| crystal | space group | method | result |
|---|---|---|---|
| cerium silver zinc fluoride CeAg2ZnF8 | #2 | DFT (r2SCAN) | electron density of states mass 21 m_e; effective density of conduction states at 300 K 2.4e+21 per cm³; distance to the next conduction band 0.02 eV; hole mass 17 m_e; hole density of states mass 18 m_e; effective density of valence states at 300 K 2e+21 per cm³ |
| CaSc2MoO6 | P1 | r²SCAN+U | electron density of states mass 6.4 m_e; effective density of conduction states at 300 K 4.1e+20 per cm³; distance to the next conduction band of its spin 0.90 eV; hole mass 17 m_e; hole density of states mass 20 m_e; effective density of valence states at 300 K 2.3e+21 per cm³ |
| Hg$_{3}$AsSe$_{4}$I | P6$_{3}$mc, no. 186 | r²SCAN+rVV10 | electron density of states mass 0.41 m_e; effective density of conduction states at 300 K 6.6e+18 per cm³; distance to the next conduction band 0.37 eV; hole mass 1.4 m_e; hole density of states mass 5.6 m_e; effective density of valence states at 300 K 3.3e+20 per cm³ |
| C$_{15}$H$_{9}$BrCl$_{2}$O | P-1, no. 2 | r²SCAN+rVV10 | electron density of states mass 5.2 m_e; effective density of conduction states at 300 K 3e+20 per cm³; distance to the next conduction band 0.38 eV; hole mass 11 m_e; hole density of states mass 6.5 m_e; effective density of valence states at 300 K 4.1e+20 per cm³ |
| Cs$_{2}$RbCaF$_{5}$ | Immm, no. 71 | DFT (r2SCAN) | electron density of states mass 0.53 m_e; effective density of conduction states at 300 K 9.5e+18 per cm³; distance to the next conduction band 0.68 eV; hole mass 7.6 m_e; hole density of states mass 9.6 m_e; effective density of valence states at 300 K 7.5e+20 per cm³ |
| MgCoBO$_{4}$ | Pnma, no. 62 | r²SCAN+U | electron density of states mass 6.0 m_e; effective density of conduction states at 300 K 3.7e+20 per cm³; distance to the next conduction band 0.00 eV; hole mass 6.3 m_e; hole density of states mass 12 m_e; effective density of valence states at 300 K 1e+21 per cm³ |
| AlPO$_{4}$ | P2$_{1}$, no. 4 | DFT (r2SCAN) | electron density of states mass 0.57 m_e; effective density of conduction states at 300 K 1.1e+19 per cm³; distance to the next conduction band 2.11 eV; hole mass 3.4 m_e; hole density of states mass 7.5 m_e; effective density of valence states at 300 K 5.2e+20 per cm³ |
| Na$_{14}$Al$_{4}$O$_{13}$ | P2$_{1}$/c, no. 14 | DFT (r2SCAN) | electron density of states mass 0.44 m_e; effective density of conduction states at 300 K 7.4e+18 per cm³; distance to the next conduction band 0.06 eV; hole mass 13 m_e; hole density of states mass 15 m_e; effective density of valence states at 300 K 1.5e+21 per cm³ |
| Rb$_{2}$SnCl$_{6}$ | Fm-3m, no. 225 | r²SCAN+rVV10 | electron density of states mass 0.48 m_e; effective density of conduction states at 300 K 8.5e+18 per cm³; distance to the next conduction band 3.53 eV; hole mass 2.0 m_e; hole density of states mass 7.6 m_e; effective density of valence states at 300 K 5.3e+20 per cm³ |
| NiTi$_{2}$O$_{2}$(PO$_{4}$)$_{2}$ | P2$_{1}$/c, no. 14 | r²SCAN+U | electron density of states mass 6.0 m_e; effective density of conduction states at 300 K 3.7e+20 per cm³; distance to the next conduction band of its spin 0.00 eV; distance to the conduction bottom of the other spin 0.01 eV; hole mass 7.2 m_e; hole density of states mass 7.8 m_e |
| Sr$_{2}$UVS$_{6}$ | P-1, no. 2 | DFT (r2SCAN) | electron density of states mass 2.7 m_e; effective density of conduction states at 300 K 1.1e+20 per cm³; distance to the next conduction band of its spin 0.57 eV; distance to the conduction bottom of the other spin 0.92 eV; hole mass 1.6 m_e; hole density of states mass 1.3 m_e |
| CsNaZn2P2 | P-3m1 | DFT (r2SCAN) | electron density of states mass 1.1 m_e; effective density of conduction states at 300 K 2.9e+19 per cm³; distance to the next conduction band 1.20 eV; hole mass 0.47 m_e; hole density of states mass 1.3 m_e; effective density of valence states at 300 K 3.8e+19 per cm³ |
| Ti$_{2}$Pd$_{2}$InSb | I-42d, no. 122 | DFT (r2SCAN) | electron density of states mass 2.3 m_e; effective density of conduction states at 300 K 8.6e+19 per cm³; distance to the next conduction band 0.00 eV; hole mass 1.5 m_e; hole density of states mass 4.5 m_e; effective density of valence states at 300 K 2.4e+20 per cm³ |
| LiSr$_{3}$TaO$_{6}$ | R-3c, no. 167 | DFT (r2SCAN) | electron density of states mass 2.5 m_e; effective density of conduction states at 300 K 1e+20 per cm³; distance to the next conduction band 0.34 eV; hole mass 3.5 m_e; hole density of states mass 7.4 m_e; effective density of valence states at 300 K 5e+20 per cm³ |
| Cs2KLuI6 | Fm-3m | r²SCAN+rVV10 | electron density of states mass 4.0 m_e; effective density of conduction states at 300 K 2e+20 per cm³; distance to the next conduction band 0.00 eV; hole mass 1.6 m_e; hole density of states mass 6.0 m_e; effective density of valence states at 300 K 3.6e+20 per cm³ |
| Sr4GeAs4 | P42/nmc | r²SCAN+rVV10 | electron density of states mass 0.73 m_e; effective density of conduction states at 300 K 1.6e+19 per cm³; distance to the next conduction band 0.43 eV; hole mass 0.86 m_e; hole density of states mass 1.8 m_e; effective density of valence states at 300 K 5.9e+19 per cm³ |
| RbYHgTe$_{3}$ | Cmcm, no. 63 | r²SCAN+rVV10 | electron density of states mass 0.30 m_e; effective density of conduction states at 300 K 4.1e+18 per cm³; distance to the next conduction band 0.55 eV; hole mass 0.42 m_e; hole density of states mass 0.65 m_e; effective density of valence states at 300 K 1.3e+19 per cm³ |
| LiCa$_{2}$FeN$_{2}$ | P4$_{2}$/mnm, no. 136 | DFT (r2SCAN) | electron density of states mass 3.0 m_e; effective density of conduction states at 300 K 1.3e+20 per cm³; distance to the next conduction band of its spin 0.00 eV; hole mass 8.2 m_e; hole density of states mass 16 m_e; effective density of valence states at 300 K 1.7e+21 per cm³ |
| K$_{2}$LiPaTe$_{4}$ | P2/m, no. 10 | r²SCAN+rVV10 | electron density of states mass 14 m_e; effective density of conduction states at 300 K 1.3e+21 per cm³; distance to the next conduction band 0.01 eV; hole mass 2.2 m_e; hole density of states mass 5.2 m_e; effective density of valence states at 300 K 3e+20 per cm³ |
| PbLa$_{2}$F$_{8}$ | C2/m, no. 12 | DFT (r2SCAN) | electron density of states mass 8.6 m_e; effective density of conduction states at 300 K 6.3e+20 per cm³; distance to the next conduction band 0.00 eV; hole mass 6.3 m_e; hole density of states mass 10 m_e; effective density of valence states at 300 K 7.9e+20 per cm³ |
| K2AcReN4 | I-4 | DFT (r2SCAN) | electron density of states mass 0.88 m_e; effective density of conduction states at 300 K 2.1e+19 per cm³; distance to the next conduction band 1.10 eV; hole mass 2.9 m_e; hole density of states mass 8.3 m_e; effective density of valence states at 300 K 6e+20 per cm³ |
| C12H16N6Zn | Fddd | r²SCAN+rVV10 | electron density of states mass 6.7 m_e; effective density of conduction states at 300 K 4.3e+20 per cm³; distance to the next conduction band 0.00 eV; hole mass 11 m_e; hole density of states mass 8.5 m_e; effective density of valence states at 300 K 6.3e+20 per cm³ |
| C$_{2}$H$_{9}$Cl$_{2}$N$_{5}$ | P2$_{1}$/c, no. 14 | r²SCAN+rVV10 | electron density of states mass 3.2 m_e; effective density of conduction states at 300 K 1.5e+20 per cm³; distance to the next conduction band 0.00 eV; hole mass 27 m_e; hole density of states mass 18 m_e; effective density of valence states at 300 K 1.9e+21 per cm³ |
| Fr$_{2}$AuCl$_{5}$ | I4mm, no. 107 | r²SCAN+rVV10 | electron density of states mass 5.5 m_e; effective density of conduction states at 300 K 3.2e+20 per cm³; distance to the next conduction band 3.65 eV; hole mass 2.5 m_e; hole density of states mass 3.1 m_e; effective density of valence states at 300 K 1.3e+20 per cm³ |
| RbNaSO$_{4}$ | P31c, no. 159 | DFT (r2SCAN) | electron density of states mass 0.57 m_e; effective density of conduction states at 300 K 1.1e+19 per cm³; distance to the next conduction band 1.26 eV; hole mass 11 m_e; hole density of states mass 15 m_e; effective density of valence states at 300 K 1.4e+21 per cm³ |
| ThSiO4 | I41/amd | DFT (r2SCAN) | electron density of states mass 4.6 m_e; effective density of conduction states at 300 K 2.5e+20 per cm³; distance to the next conduction band 0.10 eV; hole mass 1.5 m_e; hole density of states mass 6.6 m_e; effective density of valence states at 300 K 4.3e+20 per cm³ |
| Mn$_{3}$TiO$_{8}$ | R-3m, no. 166 | r²SCAN+U+rVV10 | electron density of states mass 6.5 m_e; effective density of conduction states at 300 K 4.2e+20 per cm³; distance to the next conduction band of its spin 0.27 eV; hole mass 3.5 m_e; hole density of states mass 11 m_e; effective density of valence states at 300 K 9.3e+20 per cm³ |
| Li$_{2}$Mn$_{3}$RhO$_{8}$ | C2/m, no. 12 | r²SCAN+U | electron density of states mass 0.56 m_e; effective density of conduction states at 300 K 1.1e+19 per cm³; distance to the next conduction band of its spin 0.27 eV; distance to the conduction bottom of the other spin 0.83 eV; hole mass 2.5 m_e; hole density of states mass 1.8 m_e |
| Ba2UO3N | Immm | DFT (r2SCAN) | electron density of states mass 1.4 m_e; effective density of conduction states at 300 K 4.3e+19 per cm³; distance to the next conduction band of its spin 0.06 eV; hole density of states mass 36 m_e; effective density of valence states at 300 K 5.5e+21 per cm³; distance to the next valence band of its spin 0.80 eV |
| C18H24N2O4Pd | P-1 | r²SCAN+rVV10 | electron density of states mass 13 m_e; effective density of conduction states at 300 K 1.2e+21 per cm³; distance to the next conduction band 0.00 eV; hole density of states mass 19 m_e; effective density of valence states at 300 K 2.1e+21 per cm³; distance to the next valence band 0.68 eV |
| K3Ac2BiO6 | C2/m | DFT (r2SCAN) | electron density of states mass 12 m_e; effective density of conduction states at 300 K 1e+21 per cm³; distance to the next conduction band 0.07 eV; hole mass 7.4 m_e; hole density of states mass 11 m_e; effective density of valence states at 300 K 9.7e+20 per cm³ |
| C$_{10}$H$_{16}$N$_{2}$O$_{4}$ | P2$_{1}$, no. 4 | r²SCAN+rVV10 | electron density of states mass 5.3 m_e; effective density of conduction states at 300 K 3.1e+20 per cm³; distance to the next conduction band 0.03 eV; hole mass 5.8 m_e; hole density of states mass 4.5 m_e; effective density of valence states at 300 K 2.4e+20 per cm³ |